According to RPA+ on HSE06's orbitals, Ni migration by the interstitial mechanism in Al2O3 (corundum, charge +2, unpaired electrons: 2) (remark: By the program's test, r2SCAN's top is a crossing of two electronic states, and not a smooth saddle; this method missed its lab check) has a barrier to long-range migration in 3D of 3.49 eV.
At the r2SCAN meta-GGA level, Ga interstitial migration in ZnSe (zinc-blende, +1 charge state) (remark: this method missed its lab check) shows a barrier to long-range migration in 3D of 0.77 eV.
According to r2SCAN on a learned potential's paths, Sr migration by the vacancy mechanism in Sr2PdZrO6 (P21/c) (charge: 2, path: the easiest) has a migration barrier of 3.29 eV.
According to RPA+ on r2SCAN's orbitals, K vacancy hopping in K2S (antifluorite, -1 charge state) (remark: not checked against measurements) has an Em (shortest jump, 3.70 Å) of 0.30 eV.
At the HSE06 on a learned potential's paths level, Cu vacancy hopping in CuAu-ordered CuInS2 (P-4m2) (ion charge: 1, path: the easiest) shows a migration barrier of 1.20 eV.
At the HSE06 hybrid DFT level, Al interstitial migration in BN (P6_3/mmc) (hexagonal, +3 charge state) shows a ΔEm for migration in the (0 0 1) plane of 0.62 eV.
At the HSE06 hybrid DFT level, Mn interstitial migration in BAs (F-43m) (zinc-blende, +1 charge state, unpaired electrons: 4) shows an E_mig for 3D diffusion of 1.54 eV.
At the r2SCAN meta-GGA level, Mn migration by the interstitial mechanism in AlAs (zinc-blende, charge +2, unpaired electrons: 5) shows a barrier to long-range migration in 3D of 0.90 eV.
At the r2SCAN meta-GGA level, Cl interstitial migration in LiTaO3 (rhombohedral, +1 charge state) (remark: this method missed its lab check) shows a barrier to long-range migration in 3D of 0.92 eV.
According to HSE06 hybrid DFT, As migration by the vacancy mechanism in AlN (P63mc) (wurtzite, on N's site, paired with a vacancy of N, charge +1) has a ΔEm for migration in the (0 0 1) plane of 4.97 eV and a peak energy of the highest guest-atom jump of 3.42 eV.
At the HSE06 hybrid DFT level, Mg interstitial migration in InP (zinc-blende, +2 charge state) shows a barrier to long-range migration in 3D of 1.02 eV.
According to r2SCAN meta-GGA, diffusion of O-site S via O vacancies in GeO2 (P3_121) (α-quartz, neutral) (remark: The program warned of excitonic_instability at the lowest form or on the highest hop, so an electronic state may not be the lowest; At the highest saddle the closed shell isn't the lowest electronic state) has a migration barrier along [0 0 1] of 3.33 eV and an upper limit on E_mig for 3D diffusion of 3.75 eV.
According to HSE06 hybrid DFT, Co migration by the interstitial mechanism in C (Fd-3m) (diamond-cubic, charge 0, unpaired electrons: 1) has an E_mig for 3D diffusion of 0.52 eV.
At the HSE06 on a learned potential's paths level, Ba migration by the vacancy mechanism in Ba4HfO6 (R-3c) (charge: 2, path: the easiest) shows a migration barrier of 1.77 eV.
According to r2SCAN meta-GGA, Cl migration by the interstitial mechanism in ZnTe (F-43m) (zinc-blende, charge -1) has an E_mig for 3D diffusion of 1.08 eV.
According to HSE06 hybrid DFT, diffusion of La-site Mg via La vacancies in La2O3 (P-3m1) (hexagonal, -4 charge state) (remark: The guest and the vacancy have formal charges of one sign, so they may repel, and be kept together only by the definition) has a ΔEm for migration in the (0 0 1) plane of 1.38 eV and a peak energy of the highest guest-atom jump of 0.87 eV.
At the r2SCAN meta-GGA level, Au interstitial migration in ZnO (wurtzite, +1 charge state) (remark: this method missed its lab check) shows a barrier to long-range migration in 3D of 1.05 eV.
At the r2SCAN meta-GGA level, Cu interstitial migration in HfSiO4 (zircon-type, +1 charge state) (remark: this method missed its lab check) shows a migration barrier along [0 0 1] of 0.04 eV.
According to CCSD(T) embedded in RPA+, diffusion of In-site Be via In vacancies in In2O3 (bixbyite, -4 charge state) (remark: The guest and the vacancy have formal charges of one sign, so they may repel, and be kept together only by the definition; this method missed its lab check) has a barrier to long-range migration in 3D of 2.04 eV.
At the HSE06 hybrid DFT level, O interstitial migration in GaN (P6_3mc) (wurtzite, neutral) shows a ΔEm for migration in the (0 0 1) plane of 2.19 eV.
According to RPA+ on r2SCAN's orbitals, Zn migration by the interstitial mechanism in MoS2 (bulk 2H, charge 0) (remark: r2SCAN's gap at that k-point is only 0.25 eV in one structure, and the RPA is unsure at small gaps; this method missed its lab check) has a ΔEm for migration in the (0 0 1) plane of 0.92 eV.
According to r2SCAN on a learned potential's paths, Ba vacancy hopping in Ba3AlGe2 (Pnma) (path: the easiest) has a migration barrier of 0.61 eV.
At the r2SCAN on a learned potential's paths level, Ni vacancy hopping in Ni7ZnAs2 (I4/mmm) (path: the easiest) shows a migration barrier of 0.84 eV.
According to HSE06 hybrid DFT, Sb migration by the interstitial mechanism in GaP (F-43m) (zinc-blende, charge +1) has an E_mig for 3D diffusion of 1.25 eV.